Calculated properties

HSE06 run on ordered Mg1.5Cd0.5SnO3 [No. 99] (remark: doubtful: it includes the strain energy of another functional's geometry) finished: E_f = -1.64 eV per atom
r2SCAN run on AlMgN4ScSi [No. 7] finished: E_f = -1.54 eV per atom
BLYP run on Mo3Nb2Ta [No. 65] (remark: doubtful: it includes the strain energy of another functional's geometry) finished: E_f = -0.07 eV per atom
r2SCAN+rVV10 run on HgCd3STe3 [P3m1] finished: E_f = -0.46 eV per atom
HSE06 run on AlZr2Au3 [P4/mmm] finished: E_f = -0.49 eV per atom
r2SCAN+rVV10 run on AsLi5O [No. 11] finished: E_f = -1.30 eV per atom
r2SCAN run on YAgS2 [P-421m] finished: E_f = -1.58 eV per atom
BLYP run on NaBa4Sb3O12 [Im-3m] finished: E_f = -2.10 eV per atom
r2SCAN+U run on GaGe2LiO6 [No. 15] finished: E_f = -2.06 eV per atom
HSE06 run on Al2GaSiSr [No. 107] finished: E_f = -0.31 eV per atom
BEEF-vdW run on P3Y2Zr [No. 139] finished: E_f = -1.53 eV per atom
HSE06 run on PtZn [No. 59] finished: E_f = -0.55 eV per atom
PBEsol run on ClHTl2 [No. 123] finished: E_f = -0.16 eV per atom
r2SCAN run on KB2SbO6 [R-3] finished: E_f = -2.22 eV per atom
HSE06 run on GeB2O5 [P21] finished: E_f = -2.13 eV per atom
LDA run on Sr2SiO4 (distrontium silicate) [No. 139] finished: E_f = -3.40 eV per atom; vs measured: Sr2SiO4 (phase not stated): formation enthalpy -2304.5 kJ/mol (298 K)